Experiment gives FTl (Pbcm) a cohesive energy of 582 kJ/mol, or 3.02 eV per atom (heats of formation). Experiment gives FTl (orthorhombic, Pbcm) a density of 8.36 g/cm³. Calculations on FTl (I-43m, #217) with DFT (PBE) yield a density of 8.92 g/cm³, an energy above competing phases of 101 meV/atom and a cohesive energy of 3.22 eV/atom.
With r2SCAN meta-GGA, we obtain for Be3Ni2Ti (P6/mmm, #191) (no spin) a density of 5.17 g/cm³, a cohesive energy of 4.64 eV/atom and a states at Fermi level of 0.712 per eV per atom.
Calculations on H6Na2O6Zr (P-3, #147) with r²SCAN+rVV10 yield an energy of formation of -1.79 eV per atom.
Calculations on Lu2O11Te4 (C2/c, #15) with r²SCAN+rVV10 yield a density of 7.34 g/cm³, an energy above competing phases of -14 meV/atom and a cohesive energy of 5.01 eV/atom.
With PET-MAD-S 1.6+D3(BJ) (machine-learned potential), we obtain for a freestanding sheet of In4SSeTe2 (Pm, #6) (1 layer) a cleavage energy of 0.30 J/m².
With PBE+D3, we obtain for Be (P6_3/mmc, #194) (at 5 GPa) a resistivity times mean free path, ρλ (along c) of 24.81 10⁻¹⁶ Ω m².
Calculations on Ba4LiNb3O12 (R3m, #160) with HSE06 hybrid DFT yield a theoretical band gap of 4.57 eV.
With DFT (PBE), we obtain for Cs2HgO2 (I4/mmm, #139) (remark: doubtful) a mean electron mass of 0.80 electron masses.
With DFT (PBE), we obtain for NiTa2 (I4/mmm, #139) a density of 14.58 g/cm³, a cohesive energy of 7.03 eV/atom and a states at Fermi level of 1.50 per eV per atom.
Calculations on antiperovskite CCdNi3 with PET-OMAD-S (machine-learned potential) (remark: without LO-TO splitting) yield a top optical phonon of 559 cm⁻¹.
Calculations on Ir2PdPtSi4 (Pm, #6) with r2SCAN meta-GGA yield a density of states within about 0.2 eV of the Fermi level of 0.154 states/eV per atom.
With r2SCAN meta-GGA, we obtain for B2 AuMg a density of 10.50 g/cm³, an energy above competing phases of -52 meV/atom, a cohesive energy of 3.18 eV/atom and a states at Fermi level of 0.27 per eV per atom.
With r2SCAN meta-GGA, we obtain for the AuLaSn (10-13) surface (P6_3mc, #186) a surface energy of 1.01 J/m².
Calculations on CsLaS2 (R-3m, #166) with PET-OMat-S (machine-learned potential) yield a bulk modulus of 36 GPa.
Calculations on Cd4PbSe5 (C2/m, #12) with SevenNet-l3i5 (machine-learned potential) yield a volume of 24.9 Å³ per atom.
With derived from perturbation theory for the dielectric response (r²SCAN), we obtain for OSn (Pca2_1, #29) a birefringence within the layers of 0.016.
With HSE06 hybrid DFT, we obtain for B14Se2S3 (Cm) a theoretical least direct gap of 3.50 eV.
With r²SCAN+D3(BJ), we obtain for AlB2N3 (Cmc21) a volume of 7.1 Å³ per atom.
With HSE06 hybrid DFT, we obtain for BiCl6Cs2Cu (P6_3mc, #186) a theoretical band gap of 3.21 eV.
Calculations on NO4Y (Pmmn, #59) (element: O) with r²SCAN, initial state alone yield a mean initial-state estimate of the O 1s binding energy of 527.79 eV and a range of the initial-state estimates of O 1s over the sites of 2.81 eV.
With r²SCAN+rVV10, we obtain for AsBa2F (R-3m, #166) a net moment of 0.00 μB per atom.
With r²SCAN+rVV10, we obtain for CaGaN (P4/nmm, #129) a width of the hyperbolic range of photon energy of 0.70 eV, a chroma C* of 17, a lightness L* of 64, a redness a* of 12, a yellowness b* of 12 and a least plasma energy over polarisations of 1.94 eV.
With PET-OMAD, quasi-harmonic to first order (on a structure that the potential relaxed and DFT didn't), we obtain for CaOsGeSi (Cmcm) a mean linear thermal expansion at 300 K by a learned potential of 11.7 10⁻⁶/K, a mean Grüneisen parameter at 300 K by a learned potential of 1.59, a thermal expansion along a at 300 K by a learned potential of 19.4 10⁻⁶/K, a thermal expansion along b at 300 K by a learned potential of 16.5 10⁻⁶/K and a thermal expansion along c at 300 K by a learned potential of -0.8 10⁻⁶/K.
With phonons alone in r²SCAN, at 300 K, we obtain for AsNiZn (F-43m, #216) a mean free path of electrons at 300 K in r2SCAN of 5.3 nm.